formula  symmetry  functional  result
HfRh2Au  P4/mmm  r2SCAN  cell volume (Z = 1) 63.16 Å³
NaTaF6  P42/mcm  PET-MAD-S 1.6 (machine-learned potential)  unit-cell volume 218.4 Å³; number of atoms in the cell 16; volume per atom 13.65 Å³
LaPt₂Al₂  No. 123  HISS  cell volume (Z = 1) 98.41 Å³; volume per atom 19.68 Å³
ScZrAu₂Zn₂  No. 164  r2SCAN  cell volume V (6 atoms) 106.3 Å³
Pb₄SiGe₅  No. 8  HSE06  cell volume V 580.7 Å³; number of atoms in the cell 20
HZO  No. 88  PET-OMAD-S (machine-learned potential)  volume of the unit cell (24 atoms) 263.5 Å³; volume per atom 10.98 Å³
cadmium orthogermanate  No. 12  r²SCANh  conventional cell volume (14 atoms) 161.5 Å³
Zr3Zn3O  Fd-3m  r²SCAN+rVV10  unit-cell volume (Z = 16) 1745 Å³
Al6PAs5  C2  PBEsol  cell volume 538.1 Å³; number of formula units Z 2; volume per atom 22.42 Å³
Sc5CS4  I4/m  r2SCAN  cell volume V 336.6 Å³; number of formula units Z 2
InGaP₂  No. 160  GFN1-xTB (tight binding)  unit cell volume (hexagonal axes, 24 atoms) 578.9 Å³
Al₂Ga₂PSb₃  No. 38  r2SCAN  unit-cell volume 429.7 Å³; number of formula units Z 2
TiPdSi  No. 216  PBEsol  volume of the unit cell 196.2 Å³; number of formula units Z 4
SrEuRh₄As₄  No. 123  r2SCAN  conventional cell volume (Z = 1) 194.8 Å³; volume per atom 19.48 Å³
Sc₂TeS  No. 166  r2SCAN  cell volume (hexagonal axes) 256.6 Å³; number of formula units Z 3
In₃GaTeSe₂S  No. 1  rev-vdW-DF2  unit cell volume 472.6 Å³; number of formula units Z 2
Ta₃Sn  No. 223  r2SCAN  conventional cell volume (Z = 2) 148.9 Å³
LiSnH  No. 11  BEEF-vdW  cell volume (6 atoms) 107.7 Å³
Mg₅Cr₇O₁₆  No. 20  r²SCAN+U  unit cell volume (Z = 4) 1160 Å³
InTaS2  P63/mmc  rev-vdW-DF2  unit cell volume 161.1 Å³; number of atoms in the cell 8; volume per atom 20.14 Å³
V2AlC MAX phase  P63/mmc  optB88-vdW  conventional cell volume (Z = 2) 96.10 Å³
C₈H₆N₂O₂S₄  No. 2  PET-OMAD-S+D3(BJ) (machine-learned potential)  unit cell volume (Z = 1) 252.1 Å³; volume per atom 11.46 Å³
Ti₃TaC₂N₂  No. 166  SevenNet-l3i5 (machine-learned potential)  unit cell volume (hexagonal axes) 244.4 Å³; number of formula units Z 3
SnGe₃  No. 156  LDA  conventional cell volume 196.2 Å³; number of formula units Z 2; volume per atom 24.52 Å³